* ordered Hf0.5Zr0.5O2 [No. 7], pair made of an Al substitutional on Zr and a Ga substitutional on Hf, compositionally ordered alloy: hybrid DFT (HSE06) net spin moment at charge -2 0 μB
* alpha-quartz germanium dioxide [No. 152], pair made of an Al substitutional on Ge and an Al substitutional on Ge: hybrid DFT (HSE06) (remark: the host may rearrange around Al_Ge–Al_Ge(+1); a lower state of Al_Ge–Al_Ge(+1) may be missing) net spin moment at charge +1 1 μB
* wurtzite gallium nitride, pair made of a Cd substitutional on Ga and a vacancy on the Ga sublattice: hybrid DFT (HSE06) (remark: Cd_Ga–v_Ga(+1) can rearrange into a lower defect; the host may rearrange around Cd_Ga–v_Ga(+1); Cd_Ga–v_Ga can rearrange into a lower defect) net spin moment at charge +1 1 μB
* diamond cubic silicon [No. 227], pair made of C at a substitutional site and Ga at a substitutional site: hybrid DFT (HSE06) net spin moment at charge -1 0 μB
* CuAu-I ordered In0.5Ga0.5As [No. 115], pair made of a C substitutional on As and a Si substitutional on In, compositionally ordered alloy: hybrid DFT (HSE06) (remark: C_As–Si_In(0) can rearrange into a lower defect) net spin moment at charge 0 0 μB
* B3 aluminum arsenide, pair made of a Te substitutional on As and an interstitial H atom: hybrid DFT (HSE06) net spin moment at charge 0 0 μB
* wurtzite zinc oxide [No. 186], Ga substitutional on Zn: hybrid DFT (HSE06) net spin moment at charge +1 0 μB
* 3C-silicon carbide [No. 216], pair made of a C antisite on the Si site and a vacancy on the Si sublattice: hybrid DFT (HSE06) (remark: C_Si–v_Si can rearrange into a lower defect) net spin moment at charge 0 0 μB, net spin moment at charge -1 3 μB
* alpha-alumina [No. 167], pair made of a C substitutional on Al and a Ca substitutional on Al: hybrid DFT (HSE06) (remark: another spin is within 0.1 eV) net spin moment at charge +3 3 μB
* w-aluminum nitride, pair made of a Mg substitutional on Al and an interstitial H atom: hybrid DFT (HSE06) net spin moment at charge +1 1 μB, net spin moment at charge 0 0 μB, net spin moment at charge -2 0 μB
* zinc-blende SiGe [F-43m], Sb on Si's site next to interstitial F, an ordered alloy: hybrid DFT (HSE06) net spin moment at charge 0 0 μB
* alpha-germanium, pair made of B at a substitutional site and P at a substitutional site: hybrid DFT (HSE06) net spin moment at charge 0 0 μB
* m-hafnium oxide, pair made of a W substitutional on Hf and the O self-interstitial: hybrid DFT (HSE06) net spin moment at charge 0 0 μB, net spin moment at charge -1 1 μB
* β-Ga2O3 [C2/m], Hf on Ga's site next to interstitial O: hybrid DFT (HSE06) net spin moment at charge +2 1 μB, net spin moment at charge +1 0 μB, net spin moment at charge -1 0 μB
* monoclinic ZrO2 [P21/c], C on O's site next to Mg on Zr's site: hybrid DFT (HSE06) net spin moment at charge +4 0 μB, net spin moment at charge +2 0 μB, net spin moment at charge 0 2 μB, net spin moment at charge -2 0 μB, net spin moment at charge -4 0 μB
* beta-silicon nitride, pair made of a C substitutional on Si and a Ge substitutional on Si: hybrid DFT (HSE06) (remark: the host may rearrange around C_Si–Ge_Si(-4); some electrons of C_Si–Ge_Si(-4) may be the host's own; C_Si–Ge_Si(-4) may not be converged) net spin moment at charge -4 0 μB
* low quartz (silica), pair made of a B substitutional on Si and a N substitutional on O: hybrid DFT (HSE06) net spin moment at charge +1 1 μB, net spin moment at charge -1 1 μB, net spin moment at charge -2 0 μB
* hafnium silicate [No. 141], pair made of a N substitutional on O and an Y substitutional on Hf: hybrid DFT (HSE06) (remark: N_O–Y_Hf(+4) may not be converged; the host may rearrange around N_O–Y_Hf(+4)) net spin moment at charge +4 0 μB
* rutile tin dioxide [No. 136], pair made of a Ga substitutional on Sn and a Zn substitutional on Sn: hybrid DFT (HSE06) (remark: the host may rearrange around Ga_Sn–Zn_Sn(-1)) net spin moment at charge -1 0 μB
* 2H-molybdenum disulfide, vacancy on the S sublattice: hybrid DFT (HSE06) net spin moment at charge 0 0 μB, net spin moment at charge -1 1 μB, net spin moment at charge -2 2 μB
* rutile (titanium dioxide), pair made of a vacancy on the Ti sublattice and an interstitial H atom: hybrid DFT (HSE06) (remark: sensitive to the host's soft mode) net spin moment at charge -3 0 μB